Calculated properties

Pb4CdTe2S3 (space group Immm); HSE; conventional cell volume (20 atoms) 575.2 Å³
Ge3As2Te6 (space group R-3m); rev-vdW-DF2; conventional cell volume (hexagonal axes, Z = 3) 903.2 Å³
Y4Pt3Zn (space group Pmm2); r²SCAN; conventional cell volume (Z = 1) 179.4 Å³
La5ScRh2Zn4 (space group I4mm); r²SCAN; conventional cell volume 576.9 Å³; number of atoms in the cell 24